{"compound": "Pd10VHf", "space_group": "No. 12", "method": "DFT-r2SCAN", "remark": "doubtful", "magnetization M [μ_B/atom]": 0.00}
{"compound": "AlInAg6Ba2", "space_group": "No. 12", "method": "DFT-r2SCAN", "N_5d(E_F) of Ba in states/(eV·Ba atom)": 0.56, "N_4d(E_F) of Ag in states/(eV·Ag atom)": 0.040, "N_5s(E_F) of In in states/(eV·In atom)": 0.041, "N_5p(E_F) of In in states/(eV·In atom)": 0.71, "N_3p(E_F) of Al in states/(eV·Al atom)": 0.66}